{"compound": "In2CuAgAu2", "space_group": "No. 115", "method": "PBEsol", "volume [Å³ per atom]": 20}
{"compound": "In3Ba4", "space_group": "No. 166", "method": "r2SCAN", "magnetisation [T]": 0.037, "spin polarisation at Fermi level [%]": -92}
{"compound": "TaAgCs2S4", "space_group": "No. 70", "system": "hole-type charge carriers", "method": "HSE06+SOC", "highest power factor over relaxation time (300 K) [×10¹⁰ W/(m K² s)]": 16, "highest power factor over relaxation time (600 K) [×10¹⁰ W/(m K² s)]": 28, "highest power factor over relaxation time (900 K) [×10¹⁰ W/(m K² s)]": 38}
{"compound": "FeMoB", "space_group": "No. 62", "method": "r2SCAN", "elastic constant (C44) [GPa]": 200, "elastic constant (C55) [GPa]": 159, "elastic constant (C66) [GPa]": 233}
{"compound": "AlNiY", "space_group": "No. 57", "method": "r2SCAN", "plasma frequency [eV]": 3.15, "rms Fermi velocity [×10⁵ m/s]": 3.20, "resistivity times mean free path [×10⁻¹⁶ Ω m²]": 17.4, "lowest plasma frequency [eV]": 2.86, "highest plasma frequency [eV]": 3.28, "resistivity times mean free path along best axis [×10⁻¹⁶ Ω m²]": 15.8}
{"compound": "MnCr3(PO4)6", "space_group": "P1", "method": "r2SCAN+U", "shear modulus [GPa]": 48.8, "Young's modulus [GPa]": 118, "Poisson ratio": 0.20, "density [g/cm³]": 3.15, "hydrostatic bulk modulus [GPa]": 65.9, "universal anisotropy index": 0.46}
{"compound": "Pb4SeBr6", "space_group": "No. 44", "system": "hole-type charge carriers", "method": "r2SCAN+SOC", "Seebeck coefficient at 600 K (doping 1e+18 per cm³) [μV/K]": 781, "Seebeck coefficient at 600 K (doping 1e+19 per cm³) [μV/K]": 582, "Seebeck coefficient at 600 K (doping 1e+20 per cm³) [μV/K]": 384}
{"compound": "amorphous Ge17S43.2Se39.8", "method": "a learned potential", "density [g/cm³]": 3.099, "number density [atoms/nm³]": 32.374, "mean coordination": 2.345}
{"compound": "MgVB4", "space_group": "Immm", "method": "r2SCAN", "quadrupole coupling size (V) [MHz]": 1.03, "highest NQR line (V) [MHz]": 0.219, "field gradient Vzz (B) [×10²¹ V/m²]": 1.11, "field gradient's asymmetry (B)": 0.40, "quadrupole coupling size (B) [MHz]": 1.09, "highest NQR line (B) [MHz]": 0.558}
{"compound": "Al5BeMg9Cu5Te20", "space_group": "No. 82", "method": "derived from HSE06, and from the study of doping limits (r2SCAN+rVV10, against HSE06's band edges)", "span between the two doping limits [eV]": 0.64}
{"compound": "GaAgGeS4", "space_group": "No. 82", "system": "Ga(Ge) center, growth conditions giving the lowest defect formation energy", "method": "r2SCAN with HSE06 band edges", "remark": "further charges may be stable", "formation energy with Fermi level at valence band top (charge +1) [eV]": 1.29, "formation energy with Fermi level at valence band top (charge 0) [eV]": 0.98, "formation energy with Fermi level at valence band top (charge -1) [eV]": 1.61}
{"compound": "AmKAsS4", "space_group": "No. 11", "method": "r2SCAN+rVV10", "volume [Å³ per atom]": 26}